Simulation summary

Task: estimate the r2SCAN+rVV10 result for Ba2HfNbTe6 (space group P21/m) (remark: the magnetic order is undecided).
Answer: largest atomic moment 0.91 μB, magnetisation 0.04 T, size of the spin polarisation at Fermi level 83 % and lead of parallel spins over the best other order 0.0 meV per magnetic atom